Simulation summary

[r2SCAN] Li3Ti3Ta5Ir8Si8 (R3m): unit cell volume (hexagonal axes, Z = 3) = 1252 Å³, volume per atom = 15.46 Å³
[PBEsol] rhombohedral Mo6Ni7 (R-3m): unit-cell volume (hexagonal axes, Z = 3) = 485.6 Å³, volume per atom = 12.45 Å³